At the r2SCAN+rVV10 level, Ba4CaTe5 (space group R-3m) shows a mean on site force constant (Ba) of 62 N/m, a mean on site force constant (Ca) of 48 N/m and a mean on site force constant (Te) of 58 N/m.

According to DFT-r2SCAN, GaO (gallium monoxide) (space group Immm) has a mean on site force constant (Ga) of 229 N/m and a mean on site force constant (O) of 204 N/m.

According to DFT-r2SCAN, ZrF4 (zirconium tetrafluoride) (space group P4_2/m) has a mean on site force constant (Zr) of 419 N/m and a mean on site force constant (F) of 137 N/m.

At the r2SCAN+rVV10 level, Cs3BP2 (space group C2/c) shows a mean on site force constant (Cs) of 28 N/m, a mean on site force constant (B) of 291 N/m and a mean on site force constant (P) of 161 N/m.